Simulation summary

When Ca2Pt3Ge2 in C2/m, #12 is calculated with r²SCAN, the principal EFG component Vzz at the Ca site is 1.63 ×10²¹ V/m², the Ca quadrupolar asymmetry parameter ηQ is 0.38, the unsigned quadrupole coupling constant (QCC) of Ca is 1.61 MHz, the highest Ca NQR frequency is 0.339 MHz and the principal EFG component Vzz at the Ge site is -2.82 ×10²¹ V/m².